Calculated properties

formula; symmetry; method; result
LiMgVF6; P4_2nm, tetragonal; HSE06; largest sphere-integrated V moment magnitude 1.55 μB
orthorhombic ReF6; -; HSE06; largest sphere-integrated Re moment magnitude 0.44 μB